r2SCAN+rVV10 predicts that La2SbTe (space group R-3m) has a G of 32 GPa and a Young's modulus of 80 GPa.
r2SCAN predicts that orthorhombic KN5 (potassium pentazolate) (space group Pnma) has a G of 7.6 GPa, a Young's modulus of 20.0 GPa, a Poisson ratio (ν) of 0.32, a density ρ of 1.97 g/cc, a bulk modulus of elasticity of 17.4 GPa and a universal elastic anisotropy (AU) of 1.1. When KN5 (phase not stated) is measured, the density is 2.002 g/cm³ (single crystal, 150 K, X-ray diffraction).
r2SCAN gives triclinic U3O8(OH)2 (space group P-1) a G of 26.8 GPa, a Young's modulus of 69.7 GPa, a Poisson ratio (ν) of 0.30, a density ρ of 6.72 g/cc, a bulk modulus of elasticity of 52.3 GPa and a universal elastic anisotropy (AU) of 3.2.
r2SCAN+U gives rhombohedral CuFe2(PO4)3 (space group R-3c) a G of 45.4 GPa, a Young's modulus of 123 GPa, a Poisson ratio (ν) of 0.35, a density ρ of 3.58 g/cc, a bulk modulus of elasticity of 133 GPa and a universal elastic anisotropy (AU) of 0.76.